DFT results

PET-OMat-S (machine-learned potential) gives Hg2ZnSe2Te [Immm, orthorhombic] a volume of the unit cell (12 atoms) of 291.8 Å³.

DFT (r2SCAN) gives Ba4PbSeI2 [P2/m] a volume of the unit cell of 355.8 Å³ and a number of atoms in the cell of 8.

r²SCAN+rVV10 predicts that Ba4As3 [I-43d, cubic] has a volume of the unit cell of 974.1 Å³ and a number of atoms in the cell of 28.

DFT-PBEsol predicts that AgCuAuSn [F-43m, cubic] has a volume of the unit cell (Z = 4) of 273.2 Å³.

PET-OMat-S (machine-learned potential) gives BiRuO3 [R3c, rhombohedral] a volume of the unit cell (hexagonal axes, 30 atoms) of 370.8 Å³.

CHGNet 0.3.0 (machine-learned potential) predicts that CoPdF4 [Cmmm] has a volume of the unit cell of 158.9 Å³ and a number of formula units Z of 2.

r²SCAN+SOC gives LaPdSi [I4_1md, tetragonal] a volume of the unit cell (12 atoms) of 268.9 Å³.

DFT (r2SCAN) gives Cr5Se4 [I4/m, tetragonal] a volume of the unit cell of 289.4 Å³ and a number of formula units Z of 2.

DFT (r2SCAN) gives NaLi2BrI2 [I4/mmm, tetragonal] a volume of the unit cell of 325.3 Å³ and a number of atoms in the cell of 12.

DFT-PBEsol predicts that HfVO4 [I-4m2, tetragonal] has a volume of the unit cell (12 atoms) of 146.6 Å³.

DFT (r2SCAN) gives Ca2Ag [Pnma, orthorhombic] a volume of the unit cell (Z = 4) of 398.0 Å³.

DFT (r2SCAN) predicts that CsSrH2F [P4/mmm] has a volume of the unit cell (5 atoms) of 112.0 Å³.

DFT (r2SCAN) gives NbTi3Sb2P2 [P3m1] a volume of the unit cell of 145.5 Å³ and a number of formula units Z of 1.

DFT-PBEsol predicts that CuScSn [P6_3mc, hexagonal] has a volume of the unit cell (6 atoms) of 111.2 Å³.

PET-MAD-S 1.6 (machine-learned potential) predicts that orthorhombic InS has a volume of the unit cell of 198.0 Å³ and a number of atoms in the cell of 8.

hybrid DFT (HSE06) gives MgSiO3 [R32, rhombohedral] a volume of the unit cell (hexagonal axes) of 258.3 Å³, a number of formula units Z of 6 and a volume per atom of 8.610 Å³.